r2SCAN+U run on Ca4CrTiV2O12 (#2) finished: magnetic moment = 0.00 μB/formula unit
DFT-r2SCAN run on trisodium niobate (Na3NbO4) (#186) finished: total magnetization = 0.00 μB per formula unit
r2SCAN+rVV10 run on MgIn2Po4 (#121) finished: total spin moment = 0.00 μB per formula unit
DFT (LDA) run on NaTiSSe (#25) (remark: another spin order may be lower) finished: total magnetic moment per formula unit = 0.77 Bohr magnetons
DFT-r2SCAN run on Sc6NiGa5 intermetallic (#65) finished: total magnetic moment = 1.17 μB per formula unit
r2SCAN+rVV10 run on strontium scandium titanium sulfide (SrSc2TiS6) (#12) finished: total spin moment per formula unit = 0.00 μB
DFT-r2SCAN run on silver rhodium selenide (AgRhSe2) (#166) finished: total magnetic moment per formula unit = 0.00 μB
DFT-PBE run on Na3MoO3F3 (#146) finished: magnetic moment = 0.00 μB per formula unit
DFT-r2SCAN run on vanadium tungsten phosphide (VWP4) (#8) finished: total spin moment = 0.58 μB/formula unit
DFT-r2SCAN run on NaSrP (P-62m) finished: total spin moment = 0.00 μB/formula unit
DFT-PBEsol run on MnRu2Ga intermetallic (#166) finished: total magnetization = 0.00 μB per formula unit
r2SCAN+rVV10 run on palladium thallium iodide (PdTl4I2) (#139) finished: magnetic moment = 0.00 μB per formula unit
DFT-r2SCAN run on FeNi8 intermetallic (#139) finished: net magnetic moment = 8.62 μB/formula unit
r2SCAN+rVV10 run on silicon monophosphide (SiP) (#12) finished: total spin moment per formula unit = 0.00 μB
DFT-HSE06 run on bismuth iron oxide (BiFeO3) (#160) finished: net magnetic moment = 0.00 μB/formula unit
DFT-r2SCAN run on strontium palladium oxide (Sr3Pd2O5) (#71) finished: total magnetic moment per formula unit = 0.00 Bohr magnetons
DFT-r2SCAN run on calcium magnesium titanium oxide (Ca5MgTi6O18) (#26) finished: net magnetic moment = 0.00 μB/formula unit
r2SCAN+U run on barium molybdenum technetium oxide (Ba5Mo2Tc2O15) (#194) finished: magnetic moment per formula unit = 0.00 μB
DFT-r2SCAN run on Zr4ON3 (#65) finished: net moment = 0.00 μB/formula unit
r2SCAN+rVV10 run on potassium tantalum oxide (K3TaO4) (#12) finished: net moment per formula unit = 0.00 μB
DFT-r2SCAN run on scandium hafnium nitride (Sc5Hf3N8) (#166) finished: net moment = 0.00 μB/formula unit
DFT-r2SCAN run on Ba4PdBi intermetallic (#15) finished: magnetic moment per formula unit = 0.42 μB
r2SCAN+rVV10 run on CsBCl4 (P42/nmc) finished: total magnetic moment = 0.00 μB/formula unit
DFT-r2SCAN run on AgCuPd2F8 (P-1) finished: net moment per formula unit = 2.00 μB
r2SCAN+U+rVV10 run on chromium thorium oxide (CrThO4) (#141) finished: magnetic moment = 0.00 μB/formula unit
DFT-HSE06 run on barium gadolinium oxide (BaGd2O3) (#164) (remark: not the ground state) finished: net magnetic moment = 14.35 μB per formula unit
DFT-HSE06 run on alpha-MnMoO4 (C2/m) finished: net moment per formula unit = 0.00 μB
PBEsol+SOC run on cobalt silver tin selenide (CoAg2SnSe4) (#82) (remark: not the ground state) finished: magnetic moment = 2.74 μB/formula unit
DFT-r2SCAN run on cobalt aluminum telluride (Co7Al4Te2) (#99) (remark: the magnetic order is undecided) finished: magnetic moment = 4.31 μB/formula unit
DFT-r2SCAN run on K2Pb2S3 (I213) finished: net magnetic moment = 0.00 μB/formula unit
DFT-r2SCAN run on Lu5MoBi3 (P63/mcm) finished: magnetic moment = 0.70 μB/formula unit
DFT-r2SCAN run on TlBiSi2O6 (#15) finished: magnetic moment per formula unit = 0.00 μB